| Crystal | Space group | Case | Theory | Remark | Result |
|---|---|---|---|---|---|
| tetragonal Cr2PrNaO8 | I-4m2, no. 119 | - | r²SCAN | - | m_e* in the ab plane 1.2 mₑ; electron effective mass m_e* along the c direction 1.3 mₑ |
| tetragonal Cd3SiO5 | P4/nmm, no. 129 | vacancy on the silicon sublattice, in the growth that favours it most | r2SCAN with HSE06 band edges | further charges may be stable | formation energy in the -2 charge state with the Fermi level at the valence band maximum 10.19 eV; formation energy in the -3 charge state with the Fermi level at the valence band maximum 12.97 eV; formation energy in the -4 charge state with the Fermi level at the valence band maximum 15.62 eV |
| orthorhombic Al2Ga3Sr3 | Cmcm, no. 63 | - | r²SCAN | - | mean Bader atomic volume of strontium 21.0 Å^3; mean Bader atomic volume of gallium 33.1 Å^3; mean Bader atomic volume of aluminum 21.7 Å^3 |
| tetragonal ordered W0.5Mo0.5Cr | P4/mmm, no. 123 | - | r²SCAN | - | ε_2 at 0.5 eV excluding the intraband (Drude) term 27; ε_2 at 0.75 eV excluding the intraband (Drude) term 32; ε_2 at 1 eV excluding the intraband (Drude) term 36; ε_2 at 1.25 eV excluding the intraband (Drude) term 55; ε_2 at 1.5 eV excluding the intraband (Drude) term 39; ε_2 at 2 eV excluding the intraband (Drude) term 33 |